Calculated properties

We ran r²SCAN+U on NiMnF₆ [C2/m] and found that its unit-cell volume is 196.3 Å³ and its number of formula units Z is 2.
We ran r2SCAN meta-GGA on Na₃OCl [R3̄] and found that its unit-cell volume (hexagonal axes, Z = 6) is 594.6 Å³.
We ran r2SCAN meta-GGA on Ge₂Si [Cmc2₁] and found that its unit-cell volume (24 atoms) is 522.4 Å³.
When Sr₂LaFe₃O₉ [P3̄m1] is calculated with GGA-PBEsol, the unit-cell volume (15 atoms) is 164.4 Å³ and the volume per atom is 10.96 Å³.
When Fe₂GeO₅ [Imm2] is calculated with r²SCAN+U, the unit-cell volume (Z = 2) is 177.4 Å³.
When Zn₂Sc₂(CN₂)₅ [C2/m] is calculated with GGA-PBE, the unit-cell volume (38 atoms) is 478.4 Å³.
We ran MACE-MPA-0 (machine-learned potential) on V2CoGa [Immm] (remark: doubtful: it relaxed to a cell whose proportions differ from the given one's by over 8%) and found that its unit-cell volume is 101.8 Å³ and its number of formula units Z is 2.
When ZnMn₂S₄ [I4₁/amd] is calculated with HSE06 hybrid DFT, the unit-cell volume (28 atoms) is 521.1 Å³.
When V2Os3Al [P-3m1] is calculated with r2SCAN meta-GGA, the unit-cell volume (6 atoms) is 80.88 Å³.
When LiCuMn4S8 [F-43m] is calculated with GGA-PBE, the unit-cell volume is 938.4 Å³ and the number of formula units Z is 4.
When hcp Hf [P63/mmc] is calculated with RPBE, the unit-cell volume is 46.34 Å³ and the number of atoms in the cell is 2.
We ran MACE-MPA-0 (machine-learned potential) on Ni₄FePt₃ [I4/mmm] and found that its unit-cell volume is 209.4 Å³ and its number of formula units Z is 2.
When Mg3Ag2P2Se [P4/mmm] is calculated with GGA-PBEsol, the unit-cell volume is 145.9 Å³ and the number of atoms in the cell is 8.
We ran r2SCAN meta-GGA on LaRuIrO₆ [P312] and found that its unit-cell volume (Z = 1) is 122.0 Å³.
We ran GGA-PBEsol on CdZnSeTe [R3m] and found that its unit-cell volume (hexagonal axes) is 270.3 Å³, its number of atoms in the cell is 12 and its volume per atom is 22.53 Å³.
We ran r²SCAN+rVV10 on ZnFeAuSe₃ [Pmn2₁] and found that its unit-cell volume (72 atoms) is 1621 Å³ and its volume per atom is 22.52 Å³.
We ran r²SCAN+rVV10 on SrAs [P6̄m2] and found that its unit-cell volume is 122.6 Å³ and its number of atoms in the cell is 4.
When Pb₄SeS₃ [Pm3̄m] is calculated with PET-OMAD-S (machine-learned potential), the unit-cell volume is 211.4 Å³ and the number of formula units Z is 1.
When RbKAgAs [P2₁/m] is calculated with MACE-MPA-0 (machine-learned potential), the unit-cell volume (8 atoms) is 256.0 Å³ and the volume per atom is 32.00 Å³.
We ran r2SCAN meta-GGA on Pd2TlIn [Fm-3m] and found that its unit-cell volume is 292.8 Å³ and its number of formula units Z is 4.
When CaPdAl₃ [I4mm] is calculated with r2SCAN meta-GGA, the unit-cell volume is 196.5 Å³ and the number of formula units Z is 2.
When BF2 [P21/c] is calculated with r²SCAN+rVV10 (remark: doubtful: two programs disagree under rev-vdW-DF2), the unit-cell volume is 144.0 Å³ and the number of formula units Z is 4.
We ran r2SCAN meta-GGA on CoV₂Se₄ [C2/m] and found that its unit-cell volume is 264.5 Å³ and its number of atoms in the cell is 14.
We ran SevenNet-0 (machine-learned potential) on Ti₃VMo₄Pd₄ [I4mm] and found that its unit-cell volume is 371.4 Å³, its number of atoms in the cell is 24 and its volume per atom is 15.48 Å³.